First-principles data

When LuNiOsSi₂ [I-4m2] is calculated with DFT (r2SCAN), the energy above hull (E_hull) is 2 meV atom⁻¹, the cohesive energy of the solid is 6.08 eV atom⁻¹, the density of states at the Fermi level is 0.37 per eV per atom, the band value of the electronic specific heat coefficient is 4.30 mJ/(mol K²), the density ρ is 10.47 g/cm^3 and the formation energy E_f calculated with spin–orbit coupling (SOC) is -0.783 eV atom⁻¹.

We ran DFT (r2SCAN) on Y8CuAl2 [C2/m] and found that its energy above hull (E_hull) is 54 meV atom⁻¹, its cohesive energy of the solid is 4.18 eV atom⁻¹, its density of states at the Fermi level is 0.86 per eV per atom, its band value of the electronic specific heat coefficient is 22.2 mJ/(mol K²) and its density ρ is 4.54 g/cm^3.

We ran PET-MAD, harmonic, at constant volume, on a structure that the potential relaxed and DFT didn't on SrSnC [Cmcm] and found that its harmonic heat capacity at 298 K by a learned potential is 58.8 J/(mol K).

We ran r2SCAN+rVV10, quasi-harmonic to first order, at constant pressure, with the electrons' part, if any on Ba₁₀Bi₄O₃ [I4/mmm] and found that its heat capacity at constant pressure at 300 K (r2SCAN) is 428 J/(mol K).